Computed values

When AgAu2F8 (P21/c, No. 14) is calculated with r2SCAN, the other spins edge below the valence band top is 0.16 eV and the other spins edge above the conduction band bottom is 1.77 eV. When KNiP3O9 (R3, No. 146) is calculated with r²SCAN+U, the other spins edge below the valence band top is 0.01 eV and the other spins edge above the conduction band bottom is 0.68 eV. When YVF7 (P21/c) is calculated with r²SCAN+U, the other spins edge below the valence band top is 2.26 eV and the other spins edge above the conduction band bottom is 0.76 eV. We ran r²SCAN+U on Eu3FeO6 (Cmc21, No. 36) and found that its other spins edge below the valence band top is 0.60 eV and its other spins edge above the conduction band bottom is 3.67 eV. When K2MnSi4O10 (P-1) is calculated with r²SCAN+U, the other spins edge below the valence band top is 1.79 eV and the other spins edge above the conduction band bottom is 0.14 eV. When ZnNiFeF6 (P42nm) is calculated with r²SCAN+U, the other spins edge below the valence band top is 1.80 eV and the other spins edge above the conduction band bottom is 0.16 eV. When K3MgPu2O9 (Cm) is calculated with r²SCAN+U, the other spins edge below the valence band top is 0.61 eV and the other spins edge above the conduction band bottom is 0.17 eV. We ran r²SCAN+U+rVV10 on K2CdCrCl6 (P21/c) and found that its other spins edge below the valence band top is 2.48 eV and its other spins edge above the conduction band bottom is 1.10 eV. We ran r²SCAN+U on TlCdPuBr6 (P-31c, No. 163) and found that its other spins edge below the valence band top is 0.48 eV and its other spins edge above the conduction band bottom is 1.16 eV. When Cs3MnCl7 (P4/mbm) is calculated with r²SCAN+U+rVV10, the other spins edge below the valence band top is 0.01 eV and the other spins edge above the conduction band bottom is 1.69 eV. When santarosaite (copper(II) metaborate) is calculated with r2SCAN, the other spins edge below the valence band top is 0.34 eV and the other spins edge above the conduction band bottom is 0.01 eV. When Eu3MgTa2O9 (P-3m1) is calculated with r2SCAN, the other spins edge below the valence band top is 3.56 eV and the other spins edge above the conduction band bottom is 0.18 eV.